Computed values

We ran rVV10 on SnTiMoSe₆ (P3m1) and found that its conventional cell volume (9 atoms) is 212.3 Å³ and its volume per atom is 23.59 Å³. We ran r2SCAN+U on CsCuO (Ibca) and found that its unit cell volume is 1166 Å³ and its number of atoms in the cell is 48. When TbNiGa (Pnma) is calculated with DFT-r2SCAN, the unit cell volume (Z = 4) is 213.2 Å³. When double perovskite cesium silver indium bromide is calculated with DFT-PBEsol, the volume of the conventional unit cell (Z = 4) is 1300 Å³.